First-principles data

Formula; Symmetry; System; Method; Remark; Result
KNaTe; Pnma; I on Te's site; r2SCAN+rVV10 with HSE06 band edges; further charges may be stable; "(0/+) donor level above the valence band 2.84 eV; (0/+) donor level below the conduction band 0.06 eV"
zinc-blende aluminium phosphide; F-43m, #216; native aluminum interstitial (Al_i); hybrid DFT (HSE06); -; "(2+/3+) triple donor level above the valence band 0.88 eV; (2+/3+) triple donor level below the conduction band 1.41 eV; (+/2+) double donor level above the valence band 1.80 eV; (+/2+) double donor level below the conduction band 0.49 eV; (0/+) donor level above the valence band 2.24 eV; (0/+) donor level below the conduction band 0.05 eV"
HfZrO4; Pc; La on Zr's site next to Mg on Hf's site, an ordered alloy; hybrid DFT (HSE06); "the host may rearrange around La_Zr–Mg_Hf(0); the host may rearrange around La_Zr–Mg_Hf(-1)"; "(-/0) acceptor level above the valence band 1.07 eV; (-/0) acceptor level below the conduction band 4.51 eV"
tetragonal Cu2InAlTe4; I-4, #82; nitrogen-for-tellurium substitution (N_Te); r2SCAN+rVV10 with HSE06 band edges; -; "(-/0) acceptor level above the valence band 0.05 eV; (-/0) acceptor level below the conduction band 1.50 eV"
monoclinic gallia; -; magnesium–sulfur complex (Mg_Ga–S_O); PBE0; "Mg_Ga–S_O(+5) has rearranged away from the named sites; Mg_Ga–S_O(+5) may not be converged"; (3+/5+) transition level above the valence band 1.73 eV
tetragonal CdZnTe2; P-4m2, #115; indium-for-cadmium substitution (In_Cd); hybrid DFT (HSE06); -; "(0/+) donor level above the valence band 1.80 eV; (0/+) donor level below the conduction band 0.01 eV"
Sr2BN2F; Pnma; F vacancy; r2SCAN with HSE06 band edges; -; "(0/+) donor level above the valence band 2.24 eV; (0/+) donor level below the conduction band 1.50 eV; (-/0) acceptor level above the valence band 3.56 eV; (-/0) acceptor level below the conduction band 0.18 eV"
amorphous InGaZnO4; -; interstitial C, mean over sites; hybrid DFT (HSE06); "this method failed its lab check; a learned potential made the glass; often metastable"; "(0/2+) transition level above the valence band 2.98 eV; (0/2+) transition level below the conduction band -0.27 eV"
orthorhombic Na2PtSe2; Cmc2_1, #36; native sodium interstitial (Na_i); r2SCAN with HSE06 band edges; -; "(0/+) donor level above the valence band 1.76 eV; (0/+) donor level below the conduction band 0.06 eV"
tetragonal Hg4BeSe5; I-4, #82; lithium-for-beryllium substitution (Li_Be); r2SCAN+rVV10 with HSE06 band edges; -; "(-/0) acceptor level above the valence band 0.01 eV; (-/0) acceptor level below the conduction band 0.60 eV"
SrZr(PO4)2; P-1; Li on Sr's site; r2SCAN with HSE06 band edges; further charges may be stable; "(-/0) acceptor level above the valence band 1.66 eV; (-/0) acceptor level below the conduction band 4.44 eV"
bixbyite indium sesquioxide; -; magnesium–nitrogen complex (Mg_In–N_O); hybrid DFT (HSE06); at or just beyond a band edge in HSE06; "(2-/-) double acceptor level above the valence band 2.63 eV; (2-/-) double acceptor level below the conduction band -0.03 eV"
okayamalite (Ca2SiB2O7); -; lithium-for-calcium substitution (Li_Ca); DD-RSH-CAM; further charges may be stable; "(-/0) acceptor level above the valence band 2.85 eV; (-/0) acceptor level below the conduction band 6.93 eV"
rhombohedral sodium lutetium sulfide; R-3m, #166; sodium-on-lutetium antisite (Na_Lu); DD-RSH-CAM; further charges may be stable; "(2-/0) transition level above the valence band 1.07 eV; (2-/0) transition level below the conduction band 2.94 eV"
monoclinic diindium triselenide; Cc, #9; native indium interstitial (In_i); r2SCAN+rVV10 with HSE06 band edges; -; "(0/+) donor level above the valence band 1.46 eV; (0/+) donor level below the conduction band 0.02 eV"
SrCuAs; P63/mmc; As vacancy; hybrid DFT (HSE06); further charges may be stable; "(0/+) donor level above the valence band 0.51 eV; (0/+) donor level below the conduction band 0.03 eV"
LiGeBO4; I-4; Mg on Li's site; hybrid DFT (HSE06); -; "(-/+) transition level above the valence band 5.35 eV; (-/+) transition level below the conduction band 1.44 eV"
tetragonal Sr2CuGaO3S; P4/nmm, #129; lanthanum-for-strontium substitution (La_Sr), multiplicity 2, Wyckoff letter c, fractional position 0.25, 0.25, 0.18; r2SCAN with HSE06 band edges; -; "(0/+) donor level above the valence band 2.04 eV; (0/+) donor level below the conduction band 0.02 eV"
BaGa4O7; Pmn21; Cl on O's site, site 4b at 0.13 0.72 0.86; DD-RSH-CAM; -; "(-/+) transition level above the valence band 6.10 eV; (-/+) transition level below the conduction band 0.39 eV"
pyrochlore La2Hf2O7; Fd-3m; Nb on Hf's site; DD-RSH-CAM; -; "(0/+) donor level above the valence band 4.72 eV; (0/+) donor level below the conduction band 2.48 eV; (3-/2-) triple acceptor level above the valence band 6.33 eV"
double perovskite Ba2YSbO6; -; barium vacancy (V_Ba); r2SCAN with HSE06 band edges; further charges may be stable; "(2-/-) double acceptor level above the valence band 0.79 eV; (2-/-) double acceptor level below the conduction band 4.93 eV"
monoclinic Na2BeSiO4; P2_1/c, #14; sodium vacancy (V_Na), at (0.26, 0.68, 0.14) on a 4e lattice site; r2SCAN with HSE06 band edges; further charges may be stable; "(-/0) acceptor level above the valence band 1.84 eV; (-/0) acceptor level below the conduction band 4.69 eV"
monoclinic ZrO2; P21/c; O vacancy, site 4e at 0.43 0.17 0.66; hybrid DFT (HSE06); further charges may be stable; "(+/2+) double donor level above the valence band 3.65 eV; (+/2+) double donor level below the conduction band 1.56 eV; (0/+) donor level above the valence band 4.13 eV; (0/+) donor level below the conduction band 1.08 eV"
tetragonal NdBi2O4Br; P4/mmm, #123; bismuth-on-neodymium antisite (Bi_Nd); DD-RSH-CAM; "further charges may be stable; 4f levels left out"; "(0/2+) transition level above the valence band 0.70 eV; (0/2+) transition level below the conduction band 1.97 eV"
monoclinic BiScS3; P2_1/m, #11; scandium vacancy (V_Sc); r2SCAN+rVV10 with HSE06 band edges; further charges may be stable; "(+/3+) transition level above the valence band 0.16 eV; (+/3+) transition level below the conduction band 1.65 eV; (-/+) transition level above the valence band 0.42 eV; (-/+) transition level below the conduction band 1.39 eV; (3-/-) transition level above the valence band 0.54 eV; (3-/-) transition level below the conduction band 1.28 eV"
DyPSe3S; P-1; N on S's site; r2SCAN+rVV10 with HSE06 band edges; 4f levels left out; "(-/0) acceptor level above the valence band 0.88 eV; (-/0) acceptor level below the conduction band 1.25 eV"
monoclinic AcBi3S6; P2_1/m, #11; hydrogen at an interstitial site (H_i); r2SCAN+rVV10 with HSE06 band edges; -; "(-/+) transition level above the valence band 1.58 eV; (-/+) transition level below the conduction band 0.46 eV"
dolomite-type MgSn(BO3)2; -; native oxygen interstitial (O_i); r2SCAN with HSE06 band edges; further charges may be stable; "(+/2+) double donor level above the valence band 0.14 eV; (+/2+) double donor level below the conduction band 5.70 eV; (0/+) donor level above the valence band 1.02 eV; (0/+) donor level below the conduction band 4.82 eV; (2-/0) transition level above the valence band 3.63 eV; (2-/0) transition level below the conduction band 2.21 eV"
rhombohedral MgHgO2; R-3m, #166; mercury-on-magnesium antisite (Hg_Mg); hybrid DFT (HSE06); -; "(+/2+) double donor level above the valence band 0.15 eV; (+/2+) double donor level below the conduction band 3.07 eV; (0/+) donor level above the valence band 0.76 eV; (0/+) donor level below the conduction band 2.45 eV"
orthorhombic MgPdPt2O6; Cmmm, #65; oxygen vacancy (V_O), lattice site 8p, (x, y, z) = (0.21, 0.37, 0); r2SCAN with HSE06 band edges; further charges may be stable; "(-/0) acceptor level above the valence band 1.35 eV; (-/0) acceptor level below the conduction band 0.82 eV"
rhombohedral BiSc(BO3)2; R-3, #148; nickel-for-scandium substitution (Ni_Sc); r2SCAN with HSE06 band edges; -; "(0/+) donor level above the valence band 1.02 eV; (0/+) donor level below the conduction band 4.11 eV; (-/0) acceptor level above the valence band 1.07 eV; (-/0) acceptor level below the conduction band 4.06 eV; (3-/-) transition level above the valence band 4.67 eV; (3-/-) transition level below the conduction band 0.45 eV"
tungstenite (tungsten disulphide); P6_3/mmc, #194; aluminum-for-tungsten substitution (Al_W); hybrid DFT (HSE06); further charges may be stable; "(-/0) acceptor level above the valence band 0.39 eV; (-/0) acceptor level below the conduction band 1.20 eV"